Simulation summary

When Co₃O₆Te (space group No. 146) is calculated with r²SCAN, the unit cell volume (hexagonal axes) is 319.8 Å³ and the number of formula units Z is 3.
We ran GGA-PBE on O₉Pb₃Ti₂Zr (space group No. 99) and found that its unit cell volume (Z = 1) is 215.5 Å³ and its volume per atom is 14.36 Å³.
We ran BEEF-vdW on Al₃Ca₃O₁₄Si₂Ta (space group No. 150) and found that its unit cell volume is 284.9 Å³ and its number of formula units Z is 1.
When GeMo (space group No. 198) is calculated with GGA-PBEsol, the unit cell volume (8 atoms) is 120.8 Å³.
We ran GGA-PBE on Cl₂Cu₃O₄Sr₂ (space group No. 139) and found that its unit cell volume (Z = 2) is 395.8 Å³.
We ran rVV10 on Nb₃O₁₀V (space group No. 6) and found that its unit cell volume (14 atoms) is 195.1 Å³.
When Y2MnF8 (space group C2/m) is calculated with r2SCAN+U, the unit cell volume (22 atoms) is 259.6 Å³.
When 4H-SeZn (space group No. 186) is calculated with GGA-PBEsol, the unit cell volume is 179.6 Å³, the number of formula units Z is 4 and the volume per atom is 22.45 Å³.
We ran GGA-PBEsol on Al₄NP₃ (space group No. 215) and found that its unit cell volume is 139.0 Å³ and its number of formula units Z is 1.
We ran r2SCANh on InNbO₃ (space group No. 160) and found that its unit cell volume (hexagonal axes, 60 atoms) is 891.6 Å³.
When AlGaIn₂P₄ (space group No. 25) is calculated with PET-OMat-S (machine-learned potential), the unit cell volume is 187.9 Å³, the number of formula units Z is 1 and the volume per atom is 23.49 Å³.
When niningerite (MgS) is calculated with MACE-MPA-0 (machine-learned potential), the unit cell volume (Z = 4) is 141.8 Å³ and the volume per atom is 17.73 Å³.